First-principles data

Within DFT (PBEsol), VTi4N4 (space group I4/m) is found to have a wavenumber of the lowest-lying optical phonon at the Brillouin zone centre (negative if imaginary) of 243.0 cm⁻¹. Within PET-OMAD-S (machine-learned potential), ordered In0.8Ga0.2P0.6Sb0.4 (space group R3m) is found to have a wavenumber of the lowest-lying optical phonon at the Brillouin zone centre (negative if imaginary) of 26.67 cm⁻¹.